With DFT (r2SCAN), we obtain for Hf2Ti (space group #62) a width of hyperbolic range of 0.00 eV and a mean interband ε2 from 800 to 2500 nm of 47.

With DFT (r2SCAN), we obtain for CuAu4Zn2Sn (space group #166) a width of hyperbolic range of 0.00 eV and a mean interband ε2 from 800 to 2500 nm of 55.

With DFT (r2SCAN), we obtain for Ta3Nb2Ru (space group #74) a width of hyperbolic range of 0.00 eV and a mean interband ε2 from 800 to 2500 nm of 41.

With DFT (r2SCAN), we obtain for Au8In3Ge2 (space group C2/m) a width of hyperbolic range of 0.00 eV and a mean interband ε2 from 800 to 2500 nm of 64.

Calculations on ZrMoAl (space group #38) with DFT (r2SCAN) yield a width of hyperbolic range of 0.00 eV and a mean interband ε2 from 800 to 2500 nm of 52.

With DFT (r2SCAN), we obtain for La4S7 (space group #121) a width of hyperbolic range of 1.18 eV and a mean interband ε2 from 800 to 2500 nm of 0.32.

Calculations on ordered Sr0.25Ca0.75Ag (space group #123) with DFT (r2SCAN) yield a width of hyperbolic range of 0.00 eV and a mean interband ε2 from 800 to 2500 nm of 4.8.

Calculations on Sc3Ni7Ga2 (space group R-3m) with DFT (r2SCAN) yield a width of hyperbolic range of 0.00 eV and a mean interband ε2 from 800 to 2500 nm of 50.

With r2SCAN+rVV10, we obtain for MgTi8S16 (space group #164) a width of hyperbolic range of 0.20 eV and a mean interband ε2 from 800 to 2500 nm of 4.9.

With DFT (r2SCAN), we obtain for Ca2Pt4Al3Ge (space group #115) a width of hyperbolic range of 0.00 eV and a mean interband ε2 from 800 to 2500 nm of 42.

With DFT (r2SCAN), we obtain for CaNi6B4 (space group P-3m1) a width of hyperbolic range of 0.00 eV and a mean interband ε2 from 800 to 2500 nm of 29.

With DFT (r2SCAN), we obtain for La2Pd4AgZn3 (space group #115) a width of hyperbolic range of 0.00 eV and a mean interband ε2 from 800 to 2500 nm of 43.